Calculated properties

Formula & Space group & Method & Result \\
\hline
magnesium tin germanide Mg$_{6}$Sn$_{2}$Ge & P$\bar{3}$m1 & r²SCAN & electron effective mass in the ab plane 0.23 m_e; conduction-band effective mass along c 0.82 m_e \\
manganese chromium oxide Mn$_{5}$Cr$_{4}$O$_{12}$ & P$\bar{1}$ & r2SCAN+U & m$_{e}$* at 12° from b 4.6 m_e; electron effective mass m$_{e}$* at 18° to [111] 9.7 m_e; electron effective mass m$_{e}$* at 18° to [10$\bar{1}$] 48 m_e \\